Computed values

Compound, Symmetry, Method, Result
Cs₂NaNiF₆, C2/m, r²SCAN+U shifted to the HSE06 gap, long-wavelength limit of the optical refractive index n_∞ 1.56; optical dielectric constant 2.43; refractive index n (λ = 589 nm) 1.58; birefringence in the long-wavelength limit 0.031; optical birefringence at 589 nm 0.034; V_d 38
In2SiO5, Pnnm, r²SCAN shifted to the HSE06 gap, long-wavelength limit of the optical refractive index n_∞ 1.72; optical dielectric constant 2.97; refractive index n (λ = 589 nm) 1.75; birefringence in the long-wavelength limit 0.023; optical birefringence at 589 nm 0.023; V_d 39
Tl₂Sr₂NpO₆, C2/m, r²SCAN shifted to the HSE06 gap, long-wavelength limit of the optical refractive index n_∞ 2.05; optical dielectric constant 4.20; refractive index n (λ = 589 nm) 2.11; birefringence in the long-wavelength limit 0.068; optical birefringence at 589 nm 0.077; V_d 22
Bi₆AtO₁₂, R3̄, r²SCAN+rVV10 shifted to the HSE06 gap, long-wavelength limit of the optical refractive index n_∞ 2.60; optical dielectric constant 6.76; refractive index n (λ = 589 nm) 2.32; birefringence in the long-wavelength limit 0.252; optical birefringence at 589 nm 0.054; absorption threshold for vertical transitions at α = 1 μm⁻¹ 1.22 eV
RbKReH₉, Pnma, r²SCAN shifted to the HSE06 gap, long-wavelength limit of the optical refractive index n_∞ 1.69; optical dielectric constant 2.87; refractive index n (λ = 589 nm) 1.72; birefringence in the long-wavelength limit 0.007; optical birefringence at 589 nm 0.007; V_d 39
Ti3TeO8, P1, r²SCAN shifted to the HSE06 gap, long-wavelength limit of the optical refractive index n_∞ 1.86; optical dielectric constant 3.45; refractive index n (λ = 589 nm) 1.90; birefringence in the long-wavelength limit 0.169; optical birefringence at 589 nm 0.190; V_d 25
vacancy-ordered double perovskite Cs₂PdBr₆, Fm3̄m, r²SCAN+rVV10 shifted to the HSE06 gap, long-wavelength limit of the optical refractive index n_∞ 2.26; optical dielectric constant 5.13; refractive index n (λ = 589 nm) 3.13; absorption threshold for vertical transitions at α = 1 μm⁻¹ 2.06 eV; computed excess of the optical onset over the energy gap 0.56 eV; absorption threshold for vertical transitions at α = 10 μm⁻¹ 2.22 eV
ordered Na₀.₇₅Li₀.₂₅AgCl₂, R3̄m, r²SCAN shifted to the HSE06 gap, long-wavelength limit of the optical refractive index n_∞ 1.80; optical dielectric constant 3.25; refractive index n (λ = 589 nm) 1.83; birefringence in the long-wavelength limit 0.002; optical birefringence at 589 nm 0.002; V_d 39
C₂₂H₃₂N₂O₅, P1, r²SCAN+rVV10 shifted to the HSE06 gap, long-wavelength limit of the optical refractive index n_∞ 1.62; optical dielectric constant 2.62; refractive index n (λ = 589 nm) 1.64; birefringence in the long-wavelength limit 0.127; optical birefringence at 589 nm 0.140; V_d 43
HgGa4As4S, R3m, r²SCAN shifted to the HSE06 gap, long-wavelength limit of the optical refractive index n_∞ 3.21; optical dielectric constant 10.3; refractive index n (λ = 589 nm) 3.63; birefringence in the long-wavelength limit 0.050; optical birefringence at 589 nm 0.167; absorption threshold for vertical transitions at α = 1 μm⁻¹ 1.18 eV
cubic MoF6, Im-3m, r²SCAN+rVV10 shifted to the HSE06 gap, long-wavelength limit of the optical refractive index n_∞ 1.56; optical dielectric constant 2.44; refractive index n (λ = 589 nm) 1.59; V_d 31; absorption threshold for vertical transitions at α = 1 μm⁻¹ 6.18 eV; computed excess of the optical onset over the energy gap 0.09 eV
PmCl₃, P6₃/mmc, r²SCAN+rVV10 shifted to the HSE06 gap, long-wavelength limit of the optical refractive index n_∞ 1.73; optical dielectric constant 3.00; refractive index n (λ = 589 nm) 1.76; birefringence in the long-wavelength limit 0.140; optical birefringence at 589 nm 0.153; V_d 35
C₁₆H₂₀CoN₁₄, P1̄, r²SCAN+rVV10 shifted to the HSE06 gap, long-wavelength limit of the optical refractive index n_∞ 1.74; optical dielectric constant 3.02; refractive index n (λ = 589 nm) 1.77; birefringence in the long-wavelength limit 0.376; optical birefringence at 589 nm 0.417; V_d 31
NaLiO, P4/nmm, r²SCAN shifted to the HSE06 gap, long-wavelength limit of the optical refractive index n_∞ 1.61; optical dielectric constant 2.60; refractive index n (λ = 589 nm) 1.64; birefringence in the long-wavelength limit 0.027; optical birefringence at 589 nm 0.030; V_d 38
ordered Ba₁.₅Sr₁.₅SbN, P6₃/mmc, r²SCAN+rVV10 shifted to the HSE06 gap, long-wavelength limit of the optical refractive index n_∞ 2.86; optical dielectric constant 8.16; refractive index n (λ = 589 nm) 3.43; birefringence in the long-wavelength limit 0.010; optical birefringence at 589 nm 0.008; absorption threshold for vertical transitions at α = 1 μm⁻¹ 1.52 eV
Cs₂Pr₂NpSe₆, C2/m, r²SCAN+rVV10 shifted to the HSE06 gap, long-wavelength limit of the optical refractive index n_∞ 2.22; optical dielectric constant 4.91; refractive index n (λ = 589 nm) 2.37; birefringence in the long-wavelength limit 0.164; optical birefringence at 589 nm 0.236; absorption threshold for vertical transitions at α = 1 μm⁻¹ 2.64 eV